According to r²SCAN, tetragonal BaSrTiO$_{4}$ (P4/nmm) has a magnetic moment of 0.00 μB per atom.
According to r²SCAN, tetragonal Ba$_{2}$Al$_{7}$Sn (P$\bar{4}$m2) (remark: metallic, and in good metals electrons carry most of the heat) has an electronic thermal conductivity by Wiedemann Franz at 300 K of 38 W/(m K), a bulk over shear modulus of 1.44, a longitudinal sound speed of 5.07 km/s, a transverse sound speed of 3.05 km/s, a mean sound speed of 3.37 km/s, a Debye temperature of 345 K and a minimum lattice thermal conductivity of 0.73 W/(m K).
According to r²SCAN, orthorhombic Y$_{2}$FeRh$_{2}$Ir$_{2}$B$_{4}$ (Fmmm) has an electrons per atom (filled shells, Y 4d) of 1.9, a band centre from the Fermi level (filled shells, Y 4d) of -3.20 eV, an electrons per atom (filled shells, Fe 3d) of 6.9, a band centre from the Fermi level (filled shells, Fe 3d) of -1.65 eV, an electrons per atom (filled shells, Rh 4d) of 8.2 and a band centre from the Fermi level (filled shells, Rh 4d) of -3.25 eV.
According to evGW0@r2SCAN, Zn4STe3 (R3m) has a theoretical smallest direct gap of 1.712 eV.